Calculated properties

1. LaRhAs [I41md]: DFT-r2SCAN conventional cell volume 264.4 Å³, number of atoms in the cell 12, volume per atom 22.03 Å³
2. SnSSe [P21/m]: DFT (LDA) conventional cell volume 137.9 Å³, number of formula units Z 2
3. 2-MnP4 [P-1]: DFT-PBE volume of the conventional unit cell (10 atoms) 146.5 Å³
4. Ni15In4Si [P4/mmm]: DFT-r2SCAN cell volume V (20 atoms) 244.0 Å³
5. CrIr2Zn [P4/mmm]: DFT-PBEsol unit-cell volume (4 atoms) 52.65 Å³
6. U8CuSb8Te7 [I4mm]: r2SCAN+rVV10 unit cell volume (Z = 2) 1369 Å³
7. Sr3VSb3 [C2/m]: DFT-HSE06 unit cell volume (Z = 4) 994.3 Å³
8. MgTiO3 [C2/m]: DFT-r2SCAN cell volume V (Z = 4) 229.4 Å³